First-principles data

Crystal & Space group & Theory & Result \\
\hline
Ga$_{2}$ZnPdBa & #119 & DFT-r2SCAN & interband contribution to ε$_{2}$ at 3 eV 8.0; interband contribution to ε$_{2}$ at 5 eV 5.6 \\
Ti$_{8}$CN$_{2}$ & #12 & DFT-r2SCAN & Ti 3d partial density of states at the Fermi level per eV per Ti atom 0.84; C 2p partial density of states at the Fermi level per eV per C atom 0.075; N 2p partial density of states at the Fermi level per eV per N atom 0.068 \\